DFT results

compound; space group; theory; result
MnIrSi (manganese iridium silicide); Pnma; PET-OMat-S (machine-learned potential); volume of the conventional unit cell (Z = 4) 168.3 Å³
Tl2Ba2CaCu2O8; I4/mmm; r2SCAN+D4; "unit cell volume (Z = 2) 439.5 Å³; volume per atom 14.65 Å³"
BaCuInF7 (barium copper indium fluoride); C2/c; r2SCAN; "unit-cell volume (Z = 4) 570.0 Å³; volume per atom 14.25 Å³"
intermetallic Ti3Pt5Ag4; Cm; EAM (force field); unit cell volume (24 atoms) 384.4 Å³
TlAgF4 (thallium silver fluoride); R-3m; r2SCAN; "cell volume (hexagonal axes) 259.0 Å³; number of formula units Z 3"
CuAu-ordered CuGaS2; -; WC; "volume of the conventional unit cell 74.22 Å³; number of atoms in the cell 4"
SnGe; P63mc; PET-OMAD-S (machine-learned potential); "cell volume (4 atoms) 114.0 Å³; volume per atom 28.51 Å³"
TiPdSi2; P4/mmm; LDA; volume of the unit cell (Z = 1) 54.32 Å³
monoclinic double perovskite Pb2CoTeO6; P21/c; PBE+U; "unit cell volume 266.6 Å³; number of atoms in the cell 20"
BaPd2Ga; Pmmn; PBEsol; unit cell volume (Z = 2) 183.1 Å³
CaMo2O4 (calcium molybdenum oxide); Fd-3m; r2SCAN+U+rVV10; unit cell volume (Z = 8) 757.1 Å³
SrCaSb4O12; P-31m; PBEsol; "unit cell volume 251.8 Å³; number of formula units Z 1"
Yb2Te5O13; P-1; r2SCAN; "unit cell volume (40 atoms) 610.0 Å³; volume per atom 15.25 Å³"
ordered PbSe0.5S0.5; P4/mmm; MACE-MPA-0 (machine-learned potential); "unit cell volume 115.3 Å³; number of atoms in the cell 4; volume per atom 28.83 Å³"
Ac2Ge2Te; Cmmm; r2SCAN+rVV10; "cell volume V (10 atoms) 295.2 Å³; volume per atom 29.52 Å³"
Pb2GeS2Se; I4/mmm; PBEsol; "volume of the unit cell 291.9 Å³; number of formula units Z 2; volume per atom 24.32 Å³"
CuMgScS3 (copper magnesium scandium sulfide); R3m; r2SCAN; unit cell volume (hexagonal axes, 18 atoms) 327.6 Å³
CrB-type NbB; Cmcm; PET-MAD-S 1.6 (machine-learned potential); conventional cell volume (8 atoms) 91.80 Å³
Na2PbMnCl6 (sodium lead manganese chloride); R3; r2SCAN+U+rVV10; volume of the unit cell (hexagonal axes, Z = 3) 758.1 Å³
HfZrN2 (hafnium zirconium nitride); C2/m; MACE-MPA-0 (machine-learned potential); "cell volume V 191.2 Å³; number of formula units Z 4; volume per atom 11.95 Å³"
KF; Fm-3m; PBE+D3(BJ); cell volume V (Z = 4) 152.9 Å³
SrPtAs (strontium platinum arsenide); P-6m2; rSCAN; "unit-cell volume 71.15 Å³; number of atoms in the cell 3"
TlAlH4 (thallium aluminum hydride); I4/mcm; PBE; "cell volume 291.3 Å³; number of atoms in the cell 24"
L12 Fe3Pt; -; B3LYP; "cell volume V (Z = 1) 55.56 Å³; volume per atom 13.89 Å³"